First-principles data

CdCN₂ (space group R3̄m) was studied in r²SCAN+U, scaled to measurement, where its energy of Mn²⁺'s emission from r2SCAN+U equals 1.72 eV.
MgCa₂BaSi₂O₈ (space group P3̄) was studied in r²SCAN+U, scaled to measurement, where its energy of Mn²⁺'s emission from r2SCAN+U equals 1.88 eV.
olivine-type Mg₂SiS₄ (space group Pnma) was studied in r²SCAN+U, scaled to measurement, where its energy of Mn²⁺'s emission from r2SCAN+U equals 1.80 eV.
kotoite (Mg₃B₂O₆) was studied in r²SCAN+U, scaled to measurement, where its energy of Mn²⁺'s emission from r2SCAN+U equals 1.82 eV.